Simulation summary

AuGaPo2 [I-42d] was studied in r²SCAN+rVV10, where its V/N equals 32.9 Å³/atom.